First-principles data

Task: estimate the r2SCAN+U+rVV10 result for CaVBr4 in C2/m.
Answer: hole DOS effective mass 5.2 m_0, effective density of states for holes at room temperature 2.9e+20 per cm³ and splitting between the top valence band and the next same-spin band 0.16 eV

Q: What does r2SCAN+rVV10 give for YPSe₂S₂ in P1̄, No. 2?
A: The hole DOS effective mass is 5.7 m_0, the effective density of states for holes at room temperature is 3.4e+20 per cm³ and the VB1–VB2 splitting is 0.10 eV.

Q: What does r2SCAN+rVV10 give for NiP2S6 in C2?
A: The hole DOS effective mass is 3.8 m_0, the effective density of states for holes at room temperature is 1.8e+20 per cm³ and the VB1–VB2 splitting is 0.14 eV.

Task: estimate the r2SCAN+rVV10 result for CsH₄I₃ in C2/m, No. 12.
Answer: hole DOS effective mass 2.0 m_0, effective density of states for holes at room temperature 6.9e+19 per cm³ and VB1–VB2 splitting 0.31 eV

Q: What does r2SCAN+rVV10 give for RbBiSnS₃ in P2₁/m, No. 11?
A: The hole DOS effective mass is 3.3 m_0, the effective density of states for holes at room temperature is 1.5e+20 per cm³ and the VB1–VB2 splitting is 0.23 eV.

Task: estimate the r2SCAN+rVV10 result for CuS₂Cl in P2₁/c, No. 14.
Answer: hole DOS effective mass 3.5 m_0, effective density of states for holes at room temperature 1.7e+20 per cm³ and VB1–VB2 splitting 0.00 eV

Task: estimate the r2SCAN+rVV10 result for OsBr₂Cl₆ in P2₁/c, No. 14.
Answer: hole DOS effective mass 2.2 m_0, effective density of states for holes at room temperature 7.9e+19 per cm³ and splitting between the top valence band and the next same-spin band 0.23 eV

Task: estimate the r2SCAN+rVV10 result for Hg₂SnBr₆ in P1̄, No. 2.
Answer: hole DOS effective mass 4.2 m_0, effective density of states for holes at room temperature 2.2e+20 per cm³ and VB1–VB2 splitting 0.93 eV